Simulation summary

Calculations on CoCu3Al4 (No. 123) with r2SCAN yield an rms electron velocity at the Fermi level of 8.50 10⁵ m/s, a ħω_p,a of 5.90 eV, a plasma frequency for light polarized along b of 5.90 eV and an intraband plasma frequency for c-axis polarisation of 3.06 eV.
Calculations on HfTi4N4 (No. 87) with r2SCAN yield an rms electron velocity at the Fermi level of 3.89 10⁵ m/s, a ħω_p,a of 3.84 eV, a plasma frequency for light polarized along b of 3.84 eV and an intraband plasma frequency for c-axis polarisation of 4.48 eV.